Computed values

With r2SCAN, we obtain for Ge4SeSn2Te5 [No. 156] a cell volume (Z = 1) of 346.7 Å³ and a volume per atom of 28.89 Å³. Calculations on NiP2Si [No. 115] with LDA yield a volume of the conventional unit cell of 64.68 Å³ and a number of atoms in the cell of 4.